Within r2SCAN, W5Cr [Cmmm] is found to have an elastic tensor component C11 of 511 GPa, an elastic tensor component C12 of 222 GPa, an elastic tensor component C13 of 200 GPa, an elastic tensor component C22 of 507 GPa, an elastic tensor component C23 of 191 GPa and an elastic tensor component C33 of 539 GPa. the copper vanadium oxide CuV6O15 [#1] was studied in r2SCAN+U, where its elastic tensor component C44 equals 30.6 GPa, its elastic tensor component C55 equals 39.2 GPa, its elastic tensor component C66 equals 39.1 GPa, its elastic tensor component C14 equals -7.6 GPa, its elastic tensor component C15 equals -1.2 GPa and its elastic tensor component C16 equals 2.1 GPa. Within r2SCAN, CaGeF6 [R-3] is found to have an elastic tensor component C15 of 10.7 GPa. the strontium gold silicide Sr2AuSi3 [#69] was studied in r2SCAN, where its elastic tensor component C11 equals 185 GPa, its elastic tensor component C12 equals 24.2 GPa, its elastic tensor component C13 equals 43.4 GPa, its elastic tensor component C22 equals 106 GPa, its elastic tensor component C23 equals 23.5 GPa and its elastic tensor component C33 equals 185 GPa.